Formula & Space group & Functional & R(450 nm) [%] & R(550 nm) [%] & R(633 nm) [%] & R(650 nm) [%] \\
\hline
rhombohedral Pt6Ga8Ge & R-3 & r2SCAN & 53 & 59 & 55 & 55 \\
hexagonal TiNbIn & P63/mmc & r2SCAN & 51 & 58 & 57 & 57 \\
orthorhombic Ta3Ru5 & Pbam & r2SCAN & 58 & 55 & 53 & 53 \\
triclinic Zr2CoNi & P-1 & r2SCAN & 53 & 57 & 58 & 59 \\
orthorhombic SrZn3 & Pmmn & r2SCAN & 55 & 68 & 71 & 71 \\
orthorhombic PrPtGa & Pnma & r2SCAN & 45 & 49 & 55 & 57 \\
orthorhombic Fe5Co3 & Immm & r2SCAN & 50 & 51 & 54 & 54 \\
Sr2PdPtN2 & Pmmm & r2SCAN & 24 & 27 & 34 & 38 \\
tetragonal UFe2P2 & I4/mmm & r2SCAN & 43 & 50 & 53 & 54 \\
tetragonal LaRh2SnP & P4/nmm & r2SCAN & 43 & 47 & 48 & 49 \\
tetragonal W4Cr & I4/m & r2SCAN & 56 & 56 & 59 & 59 \\
monoclinic La4PtTe2S & P2/m & r2SCAN+rVV10 & 27 & 18 & 24 & 26 \\
orthorhombic Mg3Pd2Ga9 & Immm & r2SCAN & 68 & 66 & 68 & 69 \\
orthorhombic Y6Ru5In & Cmmm & r2SCAN & 39 & 44 & 54 & 56 \\
cubic Rb4NaMg3F12 & Im-3m & r2SCAN & 3 & 2 & 2 & 2 \\
tetragonal LaRhN & P42/mmc & r2SCAN & 38 & 54 & 55 & 55 \\
tetragonal YInSn2 & I4/mmm & r2SCAN & 72 & 74 & 73 & 71 \\
orthorhombic La2Cu2Sn3 & Cmcm & r2SCAN & 50 & 50 & 54 & 55 \\
hexagonal Ta4GeB3 & P63/mmc & r2SCAN & 47 & 47 & 49 & 50 \\
ScSi3 & Cmcm & r2SCAN & 56 & 60 & 60 & 60 \\
MoPd3Cu2 & P4/mmm & r2SCAN & 62 & 62 & 62 & 62 \\
tetragonal Co2TiGa & P4/mmm & r2SCAN & 55 & 56 & 52 & 51 \\
orthorhombic LaSe3 & Cmcm & r2SCAN+rVV10 & 37 & 64 & 68 & 68 \\
orthorhombic ZrAu6Zn5 & Cmmm & r2SCAN & 69 & 66 & 66 & 67 \\
tetragonal La2NiPt3Al4 & P-4m2 & r2SCAN & 48 & 57 & 57 & 57 \\
La2MgGa7 & P-4m2 & r2SCAN & 61 & 60 & 59 & 59 \\
FeB-type YNi & Pnma & r2SCAN & 58 & 59 & 59 & 59 \\
TaCoZn & Cmcm & r2SCAN & 53 & 56 & 57 & 56 \\
monoclinic Ag3In2Ga2 & C2/m & r2SCAN & 76 & 74 & 75 & 74 \\
CaMg & Pm-3m & r2SCAN & 59 & 58 & 59 & 60 \\
Y8Si3AsTe4 & R-3m & r2SCAN+rVV10 & 33 & 35 & 39 & 39 \\
cubic LiNiZnGa & F-43m & r2SCAN & 49 & 47 & 53 & 55 \\